We ran rev-vdW-DF2 on Sm3Ru2In (Cmcm) (remark: 4f moments left out) and found that its total magnetic moment is 0.00 μB per formula unit.
We ran AM05 on monoclinic CuMnO$_2$ (remark: in its own antiferromagnetic order) and found that its total magnetic moment is 0.00 μB per formula unit.
When GdThBi$_2$ (R-3m) is calculated with DFT (r2SCAN), the total magnetic moment is 0.00 μB per formula unit.
We ran r2SCAN+rVV10 on CaPt$_3$O$_4$ (Pm-3n) and found that its total magnetic moment is 0.00 μB per formula unit.
When FeAuZn$_6$ (P4/mmm) is calculated with DFT (r2SCAN), the total magnetic moment is 0.00 μB per formula unit.
When CuV$_2$O$_6$ (C2/c) is calculated with DFT (r2SCAN), the total magnetic moment is 0.00 μB per formula unit.
We ran DFT (r2SCAN) on Sr$_2$IrGa (Amm2) and found that its total magnetic moment is 0.00 μB per formula unit.
We ran DFT (r2SCAN) on MnIr$_2$ (Cmcm) and found that its total magnetic moment is 0.00 μB per formula unit.
When BaMnV$_2$O$_8$ (C2/m) is calculated with r2SCAN+U, the total magnetic moment is 3.0 μB per formula unit.
When SrReO$_3$ (R-3c) is calculated with DFT (r2SCAN), the total magnetic moment is 0.00 μB per formula unit.
We ran r2SCAN+rVV10 on SrPdF6 (R-3) and found that its total magnetic moment is 0.00 μB per formula unit.
We ran r2SCAN+rVV10 on Pb$_3$Ge (P-4m2) and found that its total magnetic moment is 0.00 μB per formula unit.